Simulation summary

We ran SevenNet-l3i5 (machine-learned potential) on Ti4AlN5 in R-3m and found that its unit cell volume (hexagonal axes, 30 atoms) is 284.3 Å³.

We ran r2SCAN on rhombohedral MgYKSeS2 in R3m and found that its unit cell volume (hexagonal axes, Z = 3) is 470.3 Å³ and its volume per atom is 26.13 Å³.

When LT-PtTiGe is calculated with HSE06, the unit cell volume is 208.4 Å³, the number of formula units Z is 4 and the volume per atom is 17.37 Å³.

When ZnTe is calculated with r2SCAN0, the unit cell volume is 228.0 Å³ and the number of formula units Z is 4.

We ran rSCAN on orthorhombic Pt2CrW in Cmmm (remark: not the ground state) and found that its unit cell volume is 119.7 Å³ and its number of formula units Z is 2.

We ran revPBE+D3 on hexagonal La2O3 in P-3m1 and found that its unit cell volume is 81.30 Å³, its number of formula units Z is 1 and its volume per atom is 16.26 Å³.

We ran r2SCAN on tetragonal Zn3Ni4Si2 in P4/mmm and found that its unit cell volume (9 atoms) is 108.4 Å³ and its volume per atom is 12.04 Å³.

When orthorhombic Ta2HfC2 in Immm is calculated with PBEsol, the unit cell volume (Z = 2) is 134.5 Å³.

We ran PBEsol on triclinic Bi7PmLa7IO32 in P1 and found that its unit cell volume is 698.9 Å³ and its number of atoms in the cell is 48.

We ran r2SCAN on rhombohedral AlAg2NaCl6 in R3 and found that its unit cell volume (hexagonal axes, 30 atoms) is 666.2 Å³.

When NiAgIn2 in C2/m is calculated with r2SCAN, the unit cell volume (24 atoms) is 472.9 Å³.

We ran AM05 on rhombohedral Ag4BaAs2 in R-3m and found that its unit cell volume (hexagonal axes, Z = 3) is 451.6 Å³ and its volume per atom is 21.51 Å³.

We ran LDA on cubic Ta in Im-3m and found that its unit cell volume is 34.47 Å³ and its number of atoms in the cell is 2.

When trigonal Li2CaSrP2 in P-3m1 is calculated with r2SCAN, the unit cell volume is 123.6 Å³ and the number of formula units Z is 1.

When monoclinic GaCu2S3 in Cc is calculated with r2SCAN, the unit cell volume (Z = 4) is 436.6 Å³ and the volume per atom is 18.19 Å³.

When trigonal Zn3Cd2MgS6 in P3m1 is calculated with r2SCAN, the unit cell volume is 263.6 Å³ and the number of formula units Z is 1.

We ran LDA on hexagonal SnMo2TaSe6S2 in P-6m2 and found that its unit cell volume is 241.1 Å³ and its number of formula units Z is 1.

When dhcp Al in P63/mmc is calculated with r2SCAN+rVV10, the unit cell volume is 63.40 Å³ and the number of atoms in the cell is 4.

When rhombohedral Al2GaY2N5 in R3m is calculated with PET-OMAD-S (machine-learned potential), the unit cell volume (hexagonal axes) is 404.7 Å³ and the number of atoms in the cell is 30.

When Y4InN5 in R-3m is calculated with MACE-MPA-0 (machine-learned potential), the unit cell volume (hexagonal axes, Z = 3) is 434.2 Å³.

We ran r2SCAN on tetragonal FeRbF4 in P4/mbm and found that its unit cell volume is 184.7 Å³, its number of formula units Z is 2 and its volume per atom is 15.39 Å³.

We ran HSE06 on monoclinic Hg3CdSe2STe in Cm and found that its unit cell volume is 478.4 Å³ and its number of formula units Z is 2.

When cubic ZrMg6O8 in Fm-3m is calculated with r2SCAN, the unit cell volume (Z = 4) is 631.2 Å³ and the volume per atom is 10.52 Å³.

When orthorhombic PdRhNiTa in Pmmm is calculated with r2SCAN, the unit cell volume is 55.72 Å³ and the number of formula units Z is 1.